First-principles data

formula	case	theory	calculated energy band gap [eV]	observed
wurtzite-stannite Cu₂HgGeS₄	(010) in-plane biaxial strain of +2.25%	TPSSh	0.81	unstrained Cu2HgGeS4 (high-temperature orthorhombic, Pmn21): band gap = 1.6 eV